DFT results

[r²SCAN] Mo4Pd7Pt [C2]: unit cell volume (Z = 2) = 357.5 Å³
[SevenNet-l3i5 (machine-learned potential)] Ge2HfNi2Pd [P4mm]: unit-cell volume = 89.29 Å³, number of atoms in the cell = 6
[SevenNet-0 (machine-learned potential)] lanthanum yttriate (LaYO3) [P3m1]: unit-cell volume = 76.48 Å³, number of formula units Z = 1
[r²SCAN+rVV10] Ba3GeO [Pnma]: volume of the unit cell = 609.6 Å³, number of formula units Z = 4, volume per atom = 30.48 Å³
[PBEsol] Ge4Nb4TaTi [P4/m]: volume of the conventional unit cell = 162.0 Å³, number of atoms in the cell = 10, volume per atom = 16.20 Å³
[r²SCAN] BaPt2Zn9 [I41/amd]: cell volume V (48 atoms) = 806.9 Å³
[B3LYP] half-Heusler zirconium nickel stannide [F-43m]: volume of the conventional unit cell (12 atoms) = 235.0 Å³
[SevenNet-0 (machine-learned potential)] MgCdSSe [P3m1]: cell volume V = 105.8 Å³, number of formula units Z = 1, volume per atom = 26.45 Å³
[r²SCAN] KLaO6Ti2 [P4/mmm]: unit-cell volume (Z = 1) = 119.6 Å³
[MS2] UO [Fm-3m]: unit cell volume (Z = 4) = 111.2 Å³, volume per atom = 13.90 Å³
[PBEsol] BaPtSiSr [R3m]: unit-cell volume (hexagonal axes) = 401.2 Å³, number of atoms in the cell = 12
[r²SCAN] SrCu2Al3 [P6/mmm]: volume of the conventional unit cell = 107.5 Å³, number of atoms in the cell = 6, volume per atom = 17.91 Å³
[PET-OMat-S (machine-learned potential)] Ir2MnNiTa2Zn2 [P-4m2]: conventional cell volume = 114.5 Å³, number of atoms in the cell = 8
[PBE] GaK2NaP2 [Ibam]: cell volume = 625.9 Å³, number of atoms in the cell = 24
[MS1] As2B4PSb [Pmm2]: volume of the conventional unit cell = 113.8 Å³, number of formula units Z = 1
[LDA+U] O8Ti3Zr [Immm]: cell volume = 259.7 Å³, number of atoms in the cell = 24